Simulation summary

1. PrAu2Si2 (I4/mmm): DFT (r2SCAN) u<sub>rms</sub> of Pr along c at 298 K 0.079 angstrom, r.m.s. amplitude of thermal vibration of Pr transverse to the c-axis at T = 298 K 0.079 angstrom, u<sub>rms</sub> of Au along c at 298 K 0.101 angstrom, r.m.s. amplitude of thermal vibration of Au transverse to the c-axis at T = 298 K 0.096 angstrom, u<sub>rms</sub> of Si along c at 298 K 0.078 angstrom, r.m.s. amplitude of thermal vibration of Si transverse to the c-axis at T = 298 K 0.086 angstrom